[PET-OMat-S (machine-learned potential)] Mo3Pt2W3 (P-4m2): unit cell volume = 125.8 Å³, number of atoms in the cell = 8
[r2SCAN meta-GGA] MgNa6O4 (P63mc): volume of the conventional unit cell = 287.3 Å³, number of atoms in the cell = 22